Calculated properties

compound	space group	system	method	result
In₃N₂As	I4/mmm, No. 139	-	HSE06	density of states within about 0.2 eV of the Fermi energy 0.127 states/eV per atom
UGeSe	I4/mmm	-	r2SCAN	occupied Ge 4p band centre relative to EF -2.30 eV; number of electrons in occupied 4p states per Se atom 4.3; occupied Se 4p band centre relative to EF -3.40 eV
Be₆BC₂	Immm, No. 71	-	r2SCAN	volume per atom 7 Å³/atom
Co₃RhPt₁₂	P4/mmm, No. 123	-	r2SCAN	first-neighbor distance r(Co–Pt) 2.72 Å; NN Pt–Pt separation 2.73 Å; first-neighbor distance r(Rh–Pt) 2.74 Å
CrNi₁₄Cu	P4/mmm, No. 123	-	r2SCAN	density of states at the Fermi energy 1.12 per eV per atom
Nb₂PtSe₄S₂	C2/m, No. 12	-	r2SCAN+rVV10	E_exf per unit area 22.2 meV/Å²; energy of exfoliation 77 meV/atom; monolayer density of states at the Fermi level 0.18 per eV per atom; monolayer band overlap 0.66 eV; single-layer work function Φ 5.24 eV
LaAgSi₂	P2₁/m, No. 11	-	r2SCAN	σ_abs/V for a small spherical nanoparticle in water at λ = 400–700 nm 14 μm²/μm³; σ_abs/V for a small spherical nanoparticle in water at λ = 700–1350 nm 4.5 μm²/μm³
Mg₄In₂Ga₃	C2/m, No. 12	-	r2SCAN	theoretical bandgap 0.0 eV
La₃Zn₂Al	P3̄m1, No. 164	-	r2SCAN	wavelength of the reflectance dip 620 nm; reflectance at the dip 58 %
KLiNpBr6	P-31c	-	r2SCAN+rVV10	volume per atom 33 Å³/atom
FrTiSe2	C2/c	-	HSE06	maximum absolute site-projected moment within Ti spheres 0.81 μ_B
YbB₆	Pm3̄m, No. 221	-	r2SCAN	reflectivity at 450 nm 31 %; reflectivity at 550 nm 23 %; reflectivity at 633 nm 20 %; reflectivity at 650 nm 20 %
Y₂Pd₂Pt₄B	I4/mmm, No. 139	-	r2SCAN	first-neighbor distance r(Pt–B) 2.11 Å; first-neighbor distance r(Pd–B) 2.22 Å; first-neighbor distance r(Y–Pd) 2.93 Å
GaAlS₃	Cmc2₁, No. 36	-	r2SCAN+rVV10	avg. on-site spring constant k of Ga 205 N/m; avg. on-site spring constant k of Al 134 N/m; avg. on-site spring constant k of S 158 N/m
normal spinel Mg₂TiO₄	-	substitutional nitrogen on the oxygen site (NO)	r2SCAN with HSE06 band edges	no. of unpaired electrons for defect charge +1 2; no. of unpaired electrons for defect charge 0 1; no. of unpaired electrons for defect charge -1 0.00
LiH3As2O7	C2/m	-	HSE06	theoretical smallest valence-to-conduction band separation at the same k-point 5.85 eV; theoretical electronic band gap Eg with SOC included 5.72 eV